- sperrylite (PtAs2), conduction-band electrons: r²SCAN + SOC (remark: The undoped crystal's own electrons and holes change the coefficient by 10 μV/K or more up to 10¹⁸ per cm³ at 600 K and up to 10¹⁹ at 900 K, and the second set's often at heavier doping and lower temperature too. Those values hang on the gap, and on giving electrons and holes the same relaxation time. r2SCAN usually makes a gap too narrow. HSE06 gives these bands a gap of 0.64 eV) thermoelectric power at 300 K and a carrier density of 1e+18 cm⁻³ -356 μV/K, thermoelectric power at 300 K and a carrier density of 1e+19 cm⁻³ -175 μV/K, thermoelectric power at 300 K and a carrier density of 1e+20 cm⁻³ -61 μV/K, thermoelectric power at 300 K and a carrier density of 1e+21 cm⁻³ -37 μV/K
- SrCu2O2 (I4_1/amd, No. 141), conduction-band electrons: r²SCAN + SOC thermoelectric power at 300 K and a carrier density of 1e+18 cm⁻³ -412 μV/K, thermoelectric power at 300 K and a carrier density of 1e+19 cm⁻³ -240 μV/K, thermoelectric power at 300 K and a carrier density of 1e+20 cm⁻³ -154 μV/K, thermoelectric power at 300 K and a carrier density of 1e+21 cm⁻³ -49 μV/K
- tetrarooseveltite (BiAsO4), valence-band holes: HSE06 + SOC thermoelectric power at 300 K and a carrier density of 1e+18 cm⁻³ 633 μV/K, thermoelectric power at 300 K and a carrier density of 1e+19 cm⁻³ 436 μV/K, thermoelectric power at 300 K and a carrier density of 1e+20 cm⁻³ 244 μV/K, thermoelectric power at 300 K and a carrier density of 1e+21 cm⁻³ 90 μV/K
- CuTaO3 (C2/m), holes: HSE06 + SOC (remark: The holes are so heavy that they may hop rather than move in bands, which the calculation assumes) thermoelectric power at 300 K and a carrier density of 1e+18 cm⁻³ 773 μV/K, thermoelectric power at 300 K and a carrier density of 1e+19 cm⁻³ 574 μV/K, thermoelectric power at 300 K and a carrier density of 1e+20 cm⁻³ 376 μV/K, thermoelectric power at 300 K and a carrier density of 1e+21 cm⁻³ 172 μV/K
- LiP (P2_1/c, No. 14), valence-band holes: HSE06 + SOC thermoelectric power at 300 K and a carrier density of 1e+18 cm⁻³ 533 μV/K, thermoelectric power at 300 K and a carrier density of 1e+19 cm⁻³ 336 μV/K, thermoelectric power at 300 K and a carrier density of 1e+20 cm⁻³ 154 μV/K, thermoelectric power at 300 K and a carrier density of 1e+21 cm⁻³ 49 μV/K
- LiTaO2 (P6_3/mmc, No. 194), conduction-band electrons: HSE06 + SOC thermoelectric power at 300 K and a carrier density of 1e+18 cm⁻³ -601 μV/K, thermoelectric power at 300 K and a carrier density of 1e+19 cm⁻³ -404 μV/K, thermoelectric power at 300 K and a carrier density of 1e+20 cm⁻³ -222 μV/K, thermoelectric power at 300 K and a carrier density of 1e+21 cm⁻³ -110 μV/K
- Ag2GaBO4 (I-4, No. 82), conduction-band electrons: r²SCAN + SOC (remark: The undoped crystal's own electrons and holes change the coefficient by 10 μV/K or more up to 10¹⁸ per cm³ at 900 K, and the second set's often at heavier doping and lower temperature too. Those values hang on the gap, and on giving electrons and holes the same relaxation time. r2SCAN usually makes a gap too narrow. HSE06 gives these bands a gap of 2.03 eV) thermoelectric power at 300 K and a carrier density of 1e+18 cm⁻³ -346 μV/K, thermoelectric power at 300 K and a carrier density of 1e+19 cm⁻³ -163 μV/K, thermoelectric power at 300 K and a carrier density of 1e+20 cm⁻³ -47 μV/K
- GeBr2F10 (P21/c), holes: r²SCAN + SOC (remark: The holes are so heavy that they may hop rather than move in bands, which the calculation assumes) thermoelectric power at 300 K and a carrier density of 1e+18 cm⁻³ 784 μV/K, thermoelectric power at 300 K and a carrier density of 1e+19 cm⁻³ 585 μV/K, thermoelectric power at 300 K and a carrier density of 1e+20 cm⁻³ 388 μV/K, thermoelectric power at 300 K and a carrier density of 1e+21 cm⁻³ 195 μV/K